PBE+D3(BJ) run on ReTaS2Te2 in P3m1 finished: volume of the unit cell = 125.6 Å³, number of formula units Z = 1
r²SCAN+rVV10 run on ZnSi2Bi2 in P3 finished: volume of the unit cell = 2059 Å³, number of atoms in the cell = 80
DFT (PBEsol) run on Al2Au2SSe3 in C2 finished: volume of the unit cell = 358.4 Å³, number of formula units Z = 2, volume per atom = 22.40 Å³
SevenNet-0 (machine-learned potential) run on NiNbSi in Pnma finished: volume of the unit cell (Z = 4) = 164.3 Å³
r2SCAN meta-GGA run on WScN3 in P2_1/m finished: volume of the unit cell = 138.7 Å³, number of atoms in the cell = 10
DFT (PBEsol) run on CuAgO2 in C2/m finished: volume of the unit cell = 94.96 Å³, number of atoms in the cell = 8
HSE06 hybrid DFT run on Rb4OsO4 in C2/m finished: volume of the unit cell = 396.0 Å³, number of atoms in the cell = 18, volume per atom = 22.00 Å³
r²SCAN+D3(BJ) run on AgNCO in Cm finished: volume of the unit cell (32 atoms) = 441.4 Å³
r²SCAN+U run on MoScEu2O6 in P2_1/c finished: volume of the unit cell = 255.2 Å³, number of atoms in the cell = 20
r2SCAN meta-GGA run on yavapaiite-type BaTiP2O8 finished: volume of the unit cell (24 atoms) = 333.1 Å³
r²SCAN-L run on In2MoTi3 in P4/mmm finished: volume of the unit cell (Z = 1) = 108.5 Å³, volume per atom = 18.08 Å³
r2SCAN meta-GGA run on Al4Pt2Y in Pnma finished: volume of the unit cell (28 atoms) = 484.7 Å³
DFT (PBEsol) run on ceria (CeO2) in Fm-3m finished: volume of the unit cell (12 atoms) = 157.3 Å³, volume per atom = 13.11 Å³
r2SCAN meta-GGA run on CsHF in C2/m finished: volume of the unit cell (Z = 4) = 282.6 Å³
PET-OMat-S (machine-learned potential) run on Ga4TeS3Se2 in Cm finished: volume of the unit cell = 564.3 Å³, number of formula units Z = 2
revPBE+D3 run on In5RhCe in P4/mmm finished: volume of the unit cell (Z = 1) = 160.0 Å³
DFT (PBEsol) run on ZnRhF6 in R-3 finished: volume of the unit cell (hexagonal axes, Z = 3) = 295.2 Å³
vdW-DF run on rock-salt strontium selenide finished: volume of the unit cell (Z = 4) = 261.5 Å³
AM05 run on WK4O5 in I4 finished: volume of the unit cell = 363.7 Å³, number of atoms in the cell = 20
r2SCAN meta-GGA run on Ti3Hf4Li6Na6S18 in P-1 finished: volume of the unit cell (Z = 2) = 1410 Å³
r2SCAN meta-GGA run on K2Zn3Cd5P2As4 in Fmm2 finished: volume of the unit cell = 1547 Å³, number of formula units Z = 4
OFR2 run on Sn2MgSe2Te in Fmm2 finished: volume of the unit cell (24 atoms) = 628.1 Å³
r²SCAN+D4 run on CdS2 in P6_3/mmc finished: volume of the unit cell (Z = 2) = 148.3 Å³, volume per atom = 24.72 Å³
r2SCAN meta-GGA run on NiCsTe in Pnma finished: volume of the unit cell (12 atoms) = 410.8 Å³, volume per atom = 34.23 Å³